Computed values

Crystal, Symmetry, Theory, Result
Eu2SiS4, P21/m, r²SCAN shifted to the HSE06 gap, "calculated optical absorption onset relative to E_g 0.08 eV; energy at which direct absorption first reaches 10 per micrometre 3.19 eV; linear absorption coefficient (direct transitions, 589 nm) 1.8 per μm; photovoltaic efficiency limit of a 0.5 μm film from direct optical transitions 20.2 %"
hexagonal LuZn₃N₃, "P6₃/mmc, No. 194", r²SCAN shifted to the HSE06 gap, "calculated optical absorption onset relative to E_g 0.02 eV; energy at which direct absorption first reaches 10 per micrometre 3.19 eV; linear absorption coefficient (direct transitions, 589 nm) 3.3 per μm; photovoltaic efficiency limit of a 0.5 μm film from direct optical transitions 27.1 %"
CeCl6F2, P-1, r²SCAN+rVV10 shifted to the HSE06 gap, "calculated optical absorption onset relative to E_g 0.32 eV; energy at which direct absorption first reaches 10 per micrometre 2.69 eV; linear absorption coefficient (direct transitions, 589 nm) 4.4 per μm; photovoltaic efficiency limit of a 0.5 μm film from direct optical transitions 21.7 %"
triclinic C₁₆H₂₈N₂NiO₁₀S₄, "P-1, No. 2", r²SCAN+rVV10 shifted to the HSE06 gap, "calculated optical absorption onset relative to E_g 0.06 eV; energy at which direct absorption first reaches 10 per micrometre 2.50 eV; linear absorption coefficient (direct transitions, 589 nm) 0.00 per μm; photovoltaic efficiency limit of a 0.5 μm film from direct optical transitions 14.1 %"
rhombohedral K₄RuH₆, "R-3c, No. 167", r²SCAN shifted to the HSE06 gap, "calculated optical absorption onset relative to E_g 0.68 eV; energy at which direct absorption first reaches 10 per micrometre 4.65 eV; linear absorption coefficient (direct transitions, 589 nm) 0.00 per μm; photovoltaic efficiency limit of a 0.5 μm film from direct optical transitions 5.3 %"
monoclinic BaCaCoN₂, "C2/m, No. 12", r²SCAN shifted to the HSE06 gap, "calculated optical absorption onset relative to E_g 0.01 eV; energy at which direct absorption first reaches 10 per micrometre 2.03 eV; linear absorption coefficient (direct transitions, 589 nm) 13 per μm; photovoltaic efficiency limit of a 0.5 μm film from direct optical transitions 29.5 %"
monoclinic BiCdCl, "Cm, No. 8", r²SCAN+rVV10 shifted to the HSE06 gap, "calculated optical absorption onset relative to E_g 0.26 eV; energy at which direct absorption first reaches 10 per micrometre 1.74 eV; linear absorption coefficient (direct transitions, 589 nm) 16 per μm; photovoltaic efficiency limit of a 0.5 μm film from direct optical transitions 23.0 %"
monoclinic KV₆O₁₁, "P2₁, No. 4", r²SCAN+U shifted to the HSE06 gap, "calculated optical absorption onset relative to E_g 0.06 eV; energy at which direct absorption first reaches 10 per micrometre 1.73 eV; linear absorption coefficient (direct transitions, 589 nm) 31 per μm; photovoltaic efficiency limit of a 0.5 μm film from direct optical transitions 28.7 %"
orthorhombic Tl₂CuI₃, "Pnnm, No. 58", r²SCAN+rVV10 shifted to the HSE06 gap, "calculated optical absorption onset relative to E_g 0.68 eV; energy at which direct absorption first reaches 10 per micrometre 3.47 eV; linear absorption coefficient (direct transitions, 589 nm) 0.00 per μm; photovoltaic efficiency limit of a 0.5 μm film from direct optical transitions 4.0 %"
monoclinic Y₂OBr₃, "C2/m, No. 12", r²SCAN+rVV10 shifted to the HSE06 gap, calculated optical absorption onset relative to E_g 0.08 eV; energy at which direct absorption first reaches 10 per micrometre 1.81 eV; photovoltaic efficiency limit of a 0.5 μm film from direct optical transitions 29.1 %
orthorhombic Na₂NiSe₂, "Cmc2₁, No. 36", r²SCAN shifted to the HSE06 gap, "calculated optical absorption onset relative to E_g 0.54 eV; energy at which direct absorption first reaches 10 per micrometre 2.69 eV; linear absorption coefficient (direct transitions, 589 nm) 0.00 per μm; photovoltaic efficiency limit of a 0.5 μm film from direct optical transitions 9.6 %"
monoclinic CuAlTeS, "Cc, No. 9", r²SCAN shifted to the HSE06 gap, "calculated optical absorption onset relative to E_g 0.25 eV; energy at which direct absorption first reaches 10 per micrometre 3.30 eV; linear absorption coefficient (direct transitions, 589 nm) 0.00 per μm; photovoltaic efficiency limit of a 0.5 μm film from direct optical transitions 9.0 %"
monoclinic ordered FeAs₁.₅P₀.₅, "Pm, No. 6", r²SCAN shifted to the HSE06 gap, "calculated optical absorption onset relative to E_g 0.55 eV; energy at which direct absorption first reaches 10 per micrometre 2.13 eV; linear absorption coefficient (direct transitions, 589 nm) 8.4 per μm; photovoltaic efficiency limit of a 0.5 μm film from direct optical transitions 16.8 %"
Ag6RuF12, R-3, r²SCAN shifted to the HSE06 gap, "calculated optical absorption onset relative to E_g 0.02 eV; energy at which direct absorption first reaches 10 per micrometre 0.21 eV; linear absorption coefficient (direct transitions, 589 nm) 6.6 per μm; photovoltaic efficiency limit of a 0.5 μm film from direct optical transitions 1.0 %"
monoclinic K₃IrCl₇, "Cm, No. 8", r²SCAN+rVV10 shifted to the HSE06 gap, "calculated optical absorption onset relative to E_g 0.09 eV; energy at which direct absorption first reaches 10 per micrometre 1.41 eV; linear absorption coefficient (direct transitions, 589 nm) 0.40 per μm; photovoltaic efficiency limit of a 0.5 μm film from direct optical transitions 28.4 %"
BaUS3, Imma, r²SCAN+rVV10 shifted to the HSE06 gap, "calculated optical absorption onset relative to E_g 0.23 eV; energy at which direct absorption first reaches 10 per micrometre 2.51 eV; linear absorption coefficient (direct transitions, 589 nm) 0.00 per μm; photovoltaic efficiency limit of a 0.5 μm film from direct optical transitions 14.6 %"
orthorhombic LaMoN₃, "Ama2, No. 40", r²SCAN shifted to the HSE06 gap, "calculated optical absorption onset relative to E_g 0.18 eV; energy at which direct absorption first reaches 10 per micrometre 2.91 eV; linear absorption coefficient (direct transitions, 589 nm) 1.3 per μm; photovoltaic efficiency limit of a 0.5 μm film from direct optical transitions 19.4 %"
rhombohedral bismuth sulfide, "R-3c, No. 167", r²SCAN shifted to the HSE06 gap with spin–orbit coupling, "calculated optical absorption onset relative to E_g 0.24 eV; energy at which direct absorption first reaches 10 per micrometre 1.72 eV; linear absorption coefficient (direct transitions, 589 nm) 36 per μm; photovoltaic efficiency limit of a 0.5 μm film from direct optical transitions 24.8 %"
monoclinic Pa₂TeCl₈, "C2/m, No. 12", r²SCAN+rVV10 shifted to the HSE06 gap, calculated optical absorption onset relative to E_g 0.03 eV; energy at which direct absorption first reaches 10 per micrometre 2.12 eV; photovoltaic efficiency limit of a 0.5 μm film from direct optical transitions 20.5 %
tetragonal La₂MgN₂Cl₂, "I4/mmm, No. 139", r²SCAN shifted to the HSE06 gap, "calculated optical absorption onset relative to E_g 1.18 eV; energy at which direct absorption first reaches 10 per micrometre 3.56 eV; linear absorption coefficient (direct transitions, 589 nm) 0.00 per μm; photovoltaic efficiency limit of a 0.5 μm film from direct optical transitions 5.1 %"
hexagonal Ag₂V₃PoS₆, "P-62m, No. 189", r²SCAN shifted to the HSE06 gap, "calculated optical absorption onset relative to E_g 0.06 eV; energy at which direct absorption first reaches 10 per micrometre 1.01 eV; linear absorption coefficient (direct transitions, 589 nm) 35 per μm; photovoltaic efficiency limit of a 0.5 μm film from direct optical transitions 22.0 %"
trigonal CaMg₂BiAs, "P3m1, No. 156", r²SCAN+rVV10 shifted to the HSE06 gap, "calculated optical absorption onset relative to E_g 0.33 eV; energy at which direct absorption first reaches 10 per micrometre 2.35 eV; linear absorption coefficient (direct transitions, 589 nm) 2.5 per μm; photovoltaic efficiency limit of a 0.5 μm film from direct optical transitions 23.7 %"